Formula & Space group & System & Method & Enthalpy of formation [eV atom⁻¹] \\
\hline
orthorhombic MgSiN$_{2}$ & - & - & rMS-RPBEl & -1.07 \\
K1 Li3 O4 Pb1 & P$\bar{1}$ & - & r2SCAN & -1.68 \\
Ba6 S1 Se3 Te2 & C2/m & - & SevenNet-l3i5 (machine-learned potential) & -1.97 \\
Ca2Rh3Ga5 & Ibam & - & r2SCAN & -0.72 \\
Y3Fe2Ru4 & P-1 & - & r2SCAN & -0.25 \\
Ga1 Ge11 Mn12 Y2 & P6mm & - & r2SCAN & -0.28 \\
olivine-type Na$_{2}$BeF$_{4}$ & - & - & r2SCAN & -3.25 \\
Nb1 O5 Sb1 & P2$_{1}$/c & ISPIN = 1 & r2SCAN+rVV10 & -2.21 \\
Co4 Mg1 Zn8 & I4/mmm & - & r2SCAN & -0.06 \\
Fe12 P7 Tb2 & Pm & - & r2SCAN & -0.56 \\
Be1 Ca2 H2 Mg1 Sb2 & P3m1 & (2,2) superlattice & r2SCAN & -0.64 \\
B1 Fe1 Nb1 & Pnma & - & r2SCAN & -0.51 \\